## Al₆P₅Sb in C2, No. 5
r²SCAN results
unit-cell volume: 523.8 Å³
number of formula units Z: 2

## Pt5SnSb in P4/mmm
GGA-PBEsol results
unit-cell volume: 121.4 Å³
number of formula units Z: 1
volume per atom: 17.35 Å³

## AuCl₃Cs₈I₄ in R3̄m, No. 166
r²SCAN+rVV10 results
unit cell volume (hexagonal axes, 48 atoms): 2345 Å³

## As₃Nb₂Ti₂ in I2₁3, No. 199
GGA-PBEsol results
unit cell volume: 454.2 Å³
number of formula units Z: 4

## Li₂Pb₂S₃ in P3̄m1, No. 164
r²SCAN+rVV10 results
conventional cell volume (7 atoms): 153.7 Å³

## NbV(BO3)2 in P-1
r²SCAN+U results
cell volume V (10 atoms): 98.70 Å³

## PtSi₂Ti in Cmcm, No. 63
HSE results
volume of the conventional unit cell: 243.0 Å³
number of atoms in the cell: 16

## O₃OsSr in C2/m, No. 12
MACE-MPA-0 (machine-learned potential) results
unit cell volume: 316.1 Å³
number of formula units Z: 4

## FePt₂ in C2/m, No. 12
r²SCAN results
volume of the conventional unit cell: 86.23 Å³
number of formula units Z: 2

## Fe2SSe in P4mm
rev-vdW-DF2 results
volume of the unit cell: 68.08 Å³
number of atoms in the cell: 4

## Ba₂O₆TiZr in Fm3̄m, No. 225
GGA-PBEsol results
unit cell volume: 540.6 Å³
number of formula units Z: 4

## HfLaNaO₆Ti in F4̄3m, No. 216
r²SCAN results
conventional cell volume: 501.8 Å³
number of formula units Z: 4

## Co₄InS₈ in F4̄3m, No. 216
r²SCAN results
conventional cell volume: 916.8 Å³
number of atoms in the cell: 52

## GaO₄Ta in Pnc2, No. 30
r²SCAN results
volume of the unit cell (Z = 2): 128.0 Å³

## Cs2LiGa3F12 in R-3m
r²SCAN results
unit cell volume (hexagonal axes): 797.6 Å³
number of atoms in the cell: 54

## In₃N₅Sc₂ in Imm2, No. 44
MACE-MPA-0 (machine-learned potential) results
unit cell volume: 311.1 Å³
number of formula units Z: 2

## Nb₆PbTe₈ in P3̄, No. 147
r²SCAN+rVV10 results
cell volume (Z = 1): 363.6 Å³

## double perovskite Cl₆Cs₂LaNa
r²SCAN+rVV10 results
unit-cell volume: 1294 Å³
number of formula units Z: 4
volume per atom: 32.34 Å³

## BS in Fmm2, No. 42
vdW-DF-C09 results
volume of the conventional unit cell (16 atoms): 220.5 Å³

## FeNi₂Pt in Pmma, No. 51
GGA-PBEsol results
unit-cell volume: 95.69 Å³
number of formula units Z: 2
volume per atom: 11.96 Å³

## Tl5InTe4 in P-1
r²SCAN+rVV10 results
volume of the unit cell (20 atoms): 696.2 Å³

## rutile O₂Ti
rigid-ion Morse (force field) results
volume of the conventional unit cell: 62.80 Å³
number of formula units Z: 2

## K3Sb in P63/mmc
DFT-LDA results
cell volume (Z = 2): 316.4 Å³
volume per atom: 39.55 Å³

## AlB₃Ga₂N₂P₄ in Cm, No. 8
HSE results
volume of the conventional unit cell: 314.2 Å³
number of formula units Z: 2

## Ag₂BaS₄V in I222, No. 23
BLYP results
unit cell volume (16 atoms): 422.7 Å³

## Br₄Cs₂I₂SrZn in I4/mmm, No. 139
HSE results
unit-cell volume (20 atoms): 780.2 Å³

## Zn3CdSSeTe2 in Cm
r²SCAN0+SOC results
volume of the unit cell (16 atoms): 416.3 Å³

## Cr₃N₆NbTi₂ in P3m1, No. 156
PET-OMat-S (machine-learned potential) results
cell volume: 113.0 Å³
number of formula units Z: 1

## Co₂Ga₅Sr in Immm, No. 71
r²SCAN results
volume of the unit cell: 277.6 Å³
number of formula units Z: 2

## Al₂InSb₃ in Imm2, No. 44
r²SCAN results
unit-cell volume (Z = 2): 375.3 Å³

## Al₂IrRh in P4/mmm, No. 123
PET-OMat-S (machine-learned potential) results
volume of the conventional unit cell (4 atoms): 54.43 Å³

## YScH2Br4 in P-6m2
r²SCAN+rVV10 results
volume of the unit cell: 165.5 Å³
number of atoms in the cell: 8